orthorhombic Au5Ag (Cmmm), +1% axial strain along [010] at fixed cross-section
functional: EAM (force field)
lowest optical phonon at the zone centre (negative if imaginary): 67.90 cm⁻¹

C54-TiSi2, -3.6% equibiaxial strain in (001)
functional: DFT-LDA
lowest optical phonon at the zone centre (negative if imaginary): 201.8 cm⁻¹

ScAlN2 (P4/mmm)
functional: PET-MAD-S 1.6 (machine-learned potential)
lowest optical phonon at the zone centre (negative if imaginary): 171.3 cm⁻¹

AuSn (R-3m)
functional: GGA-PBEsol
lowest optical phonon at the zone centre (negative if imaginary): 104.7 cm⁻¹

ZnS (P3m1), -1.5% biaxial strain in the (10-10) plane
functional: Stillinger-Weber (force field)
lowest optical phonon at the zone centre (negative if imaginary): 33.45 cm⁻¹

orthorhombic SiPdGe (Pnma)
functional: PET-OMat-S (machine-learned potential)
lowest optical phonon at the zone centre (negative if imaginary): 60.97 cm⁻¹

ZrPt8 (I4/mmm)
functional: GFN1-xTB (tight binding)
lowest optical phonon at the zone centre (negative if imaginary): 71.11 cm⁻¹

tetragonal Co2NiAl3 (P4/mmm)
functional: r²SCAN
lowest optical phonon at the zone centre (negative if imaginary): 167.6 cm⁻¹

BaPdInSi2 (I4mm)
functional: HSE
lowest optical phonon at the zone centre (negative if imaginary): 40.43 cm⁻¹

rhombohedral Ge3C (R-3m), (0001) biaxial strain, ε∥ = +2.4%, ε⊥ = 0
functional: r²SCAN
lowest optical phonon at the zone centre (negative if imaginary): 58.53 cm⁻¹

Mg2Zn3Al (R-3m), -0.8% biaxial strain in the (0001) plane
functional: GGA-PBEsol
lowest optical phonon at the zone centre (negative if imaginary): 73.37 cm⁻¹

TiV3In2C2 (P3m1)
functional: PET-MAD-S 1.6 (machine-learned potential)
lowest optical phonon at the zone centre (negative if imaginary): 64.67 cm⁻¹